Simulation summary

ZnAu2 (Cmc21)
functional: hybrid DFT (HSE06)
cell volume: 203.5 Å³
number of formula units Z: 4